Calculations on BaLa3Ni2O8 (space group Amm2) with PBE+U yield a cell volume (28 atoms) of 388.6 Å³ and a volume per atom of 13.88 Å³.
With r2SCAN meta-GGA, we obtain for Tl3GaAlSb5 (space group Imm2) a unit cell volume of 677.7 Å³, a number of formula units Z of 2 and a volume per atom of 33.89 Å³.
With r2SCAN meta-GGA, we obtain for KTlSSe (space group I2_12_12_1) a unit cell volume of 513.1 Å³, a number of formula units Z of 4 and a volume per atom of 32.07 Å³.
With PET-OMat-S (machine-learned potential), we obtain for Ta3Ga4 (space group Immm) a conventional cell volume (14 atoms) of 231.6 Å³.